First-principles data

Rb$_{3}$CmF$_{8}$ (I4/mmm, tetragonal) was studied in DFT-r2SCAN, where its ΔE$_{f}$ equals -3.01 eV atom⁻¹.
Within DFT-r2SCAN, CaNi6P4 (P-6m2) is found to have a ΔE$_{f}$ of -0.64 eV atom⁻¹.
Within rev-vdW-DF2, WPtS2Se2 (Cm) is found to have a ΔE$_{f}$ of -0.35 eV atom⁻¹.
Ta$_{4}$SnAs$_{5}$ (C2/m, monoclinic) was studied in r2SCAN+rVV10, where its ΔE$_{f}$ equals -0.52 eV atom⁻¹.
Within DFT-HSE06, ordered ZnS$_{0.25}$Se$_{0.25}$Te$_{0.5}$ (I$\bar{4}$2m, tetragonal) is found to have a ΔE$_{f}$ of -0.73 eV atom⁻¹.
Hf2MnZn (P4/mmm) was studied in DFT-r2SCAN, where its ΔE$_{f}$ equals -0.11 eV atom⁻¹.
VWB2 (Amm2) was studied in DFT-r2SCAN, where its ΔE$_{f}$ equals -0.70 eV atom⁻¹.
Within r2SCAN+rVV10, Ca$_{4}$GeSi$_{4}$O$_{14}$·5H$_{2}$O (P1, triclinic) is found to have a ΔE$_{f}$ of -2.28 eV atom⁻¹.